{"formula": "FrBr2", "sg": "I4/mmm", "xc": "r²SCAN+rVV10", "phonon entropy at 50 K [J/(mol K)]": 50.7, "phonon entropy at 100 K [J/(mol K)]": 93.3, "phonon entropy at 200 K [J/(mol K)]": 142.2, "phonon entropy at 298 K [J/(mol K)]": 171.6, "phonon entropy at 600 K [J/(mol K)]": 223.5, "phonon entropy at 1000 K [J/(mol K)]": 261.6}
{"formula": "NbAs", "sg": "I41md, #109", "xc": "r2SCAN", "phonon entropy at 50 K [J/(mol K)]": 2.4, "phonon entropy at 100 K [J/(mol K)]": 13.6, "phonon entropy at 200 K [J/(mol K)]": 37.4, "phonon entropy at 298 K [J/(mol K)]": 55.0, "phonon entropy at 600 K [J/(mol K)]": 88.2, "phonon entropy at 1000 K [J/(mol K)]": 113.4}
{"formula": "La3AgSiS7", "sg": "P63, #173", "xc": "r2SCAN", "phonon entropy at 50 K [J/(mol K)]": 40, "phonon entropy at 100 K [J/(mol K)]": 124, "phonon entropy at 200 K [J/(mol K)]": 269, "phonon entropy at 298 K [J/(mol K)]": 372, "phonon entropy at 600 K [J/(mol K)]": 570, "phonon entropy at 1000 K [J/(mol K)]": 720}
{"formula": "ZnPtF6", "sg": "P-31c", "xc": "r2SCAN", "phonon entropy at 50 K [J/(mol K)]": 15.2, "phonon entropy at 100 K [J/(mol K)]": 52.8, "phonon entropy at 200 K [J/(mol K)]": 127.2, "phonon entropy at 298 K [J/(mol K)]": 187.2, "phonon entropy at 600 K [J/(mol K)]": 312.0, "phonon entropy at 1000 K [J/(mol K)]": 410.4}
{"formula": "Mg4B2S6O25", "sg": "P-3", "xc": "r2SCAN", "phonon entropy at 50 K [J/(mol K)]": 30, "phonon entropy at 100 K [J/(mol K)]": 126, "phonon entropy at 200 K [J/(mol K)]": 340, "phonon entropy at 298 K [J/(mol K)]": 533, "phonon entropy at 600 K [J/(mol K)]": 999, "phonon entropy at 1000 K [J/(mol K)]": 1417}
{"formula": "Sr3GeO", "sg": "Pnma, #62", "xc": "r²SCAN+rVV10", "phonon entropy at 50 K [J/(mol K)]": 26.0, "phonon entropy at 100 K [J/(mol K)]": 72.0, "phonon entropy at 200 K [J/(mol K)]": 141.0, "phonon entropy at 298 K [J/(mol K)]": 186.5, "phonon entropy at 600 K [J/(mol K)]": 271.0, "phonon entropy at 1000 K [J/(mol K)]": 334.0}
{"formula": "ZrNCl", "sg": "R-3m, #166", "xc": "r²SCAN+rVV10", "phonon entropy at 50 K [J/(mol K)]": 3.3, "phonon entropy at 100 K [J/(mol K)]": 15.3, "phonon entropy at 200 K [J/(mol K)]": 42.3, "phonon entropy at 298 K [J/(mol K)]": 64.2, "phonon entropy at 600 K [J/(mol K)]": 110.1, "phonon entropy at 1000 K [J/(mol K)]": 146.7}
{"formula": "Zr2NiAs2", "sg": "P63/mmc, #194", "xc": "r2SCAN", "phonon entropy at 50 K [J/(mol K)]": 13.5, "phonon entropy at 100 K [J/(mol K)]": 50.0, "phonon entropy at 200 K [J/(mol K)]": 114.0, "phonon entropy at 298 K [J/(mol K)]": 158.5, "phonon entropy at 600 K [J/(mol K)]": 242.5, "phonon entropy at 1000 K [J/(mol K)]": 305.5}
{"formula": "Ba3MgPt2O9", "sg": "P63/mmc, #194", "xc": "r2SCAN", "phonon entropy at 50 K [J/(mol K)]": 38, "phonon entropy at 100 K [J/(mol K)]": 114, "phonon entropy at 200 K [J/(mol K)]": 256, "phonon entropy at 298 K [J/(mol K)]": 369, "phonon entropy at 600 K [J/(mol K)]": 603, "phonon entropy at 1000 K [J/(mol K)]": 788}
{"formula": "Heusler Pd2MnSn", "xc": "r2SCAN", "phonon entropy at 50 K [J/(mol K)]": 25.2, "phonon entropy at 100 K [J/(mol K)]": 67.2, "phonon entropy at 200 K [J/(mol K)]": 126.8, "phonon entropy at 298 K [J/(mol K)]": 164.8, "phonon entropy at 600 K [J/(mol K)]": 233.2, "phonon entropy at 1000 K [J/(mol K)]": 284.0}
{"formula": "La3Si2O8F", "sg": "C2/c, #15", "xc": "r2SCAN", "phonon entropy at 50 K [J/(mol K)]": 22, "phonon entropy at 100 K [J/(mol K)]": 80, "phonon entropy at 200 K [J/(mol K)]": 193, "phonon entropy at 298 K [J/(mol K)]": 287, "phonon entropy at 600 K [J/(mol K)]": 489, "phonon entropy at 1000 K [J/(mol K)]": 657}
{"formula": "CaAsP", "sg": "C2", "xc": "r2SCAN", "phonon entropy at 50 K [J/(mol K)]": 7.8, "phonon entropy at 100 K [J/(mol K)]": 28.8, "phonon entropy at 200 K [J/(mol K)]": 66.0, "phonon entropy at 298 K [J/(mol K)]": 92.4, "phonon entropy at 600 K [J/(mol K)]": 142.5, "phonon entropy at 1000 K [J/(mol K)]": 180.3}
{"formula": "Cu2CdGeSeS3", "sg": "Cm, #8", "xc": "r2SCAN", "phonon entropy at 50 K [J/(mol K)]": 37.6, "phonon entropy at 100 K [J/(mol K)]": 99.2, "phonon entropy at 200 K [J/(mol K)]": 199.2, "phonon entropy at 298 K [J/(mol K)]": 269.6, "phonon entropy at 600 K [J/(mol K)]": 403.2, "phonon entropy at 1000 K [J/(mol K)]": 504.0}
{"formula": "Sr3In(BO3)3", "sg": "R-3", "xc": "r2SCAN", "phonon entropy at 50 K [J/(mol K)]": 21, "phonon entropy at 100 K [J/(mol K)]": 83, "phonon entropy at 200 K [J/(mol K)]": 206, "phonon entropy at 298 K [J/(mol K)]": 306, "phonon entropy at 600 K [J/(mol K)]": 523, "phonon entropy at 1000 K [J/(mol K)]": 709}
{"formula": "α-HgS", "xc": "r²SCAN+rVV10", "phonon entropy at 50 K [J/(mol K)]": 19.8, "phonon entropy at 100 K [J/(mol K)]": 39.4, "phonon entropy at 200 K [J/(mol K)]": 66.2, "phonon entropy at 298 K [J/(mol K)]": 84.2, "phonon entropy at 600 K [J/(mol K)]": 117.8, "phonon entropy at 1000 K [J/(mol K)]": 143.0, "measured": "standard entropy = 82.4 J/(mol K) (298 K, red form)"}
{"formula": "Ca3BN3", "sg": "P63/m, #176", "xc": "r2SCAN", "phonon entropy at 50 K [J/(mol K)]": 4.9, "phonon entropy at 100 K [J/(mol K)]": 23.8, "phonon entropy at 200 K [J/(mol K)]": 74.2, "phonon entropy at 298 K [J/(mol K)]": 119.7, "phonon entropy at 600 K [J/(mol K)]": 220.5, "phonon entropy at 1000 K [J/(mol K)]": 303.8}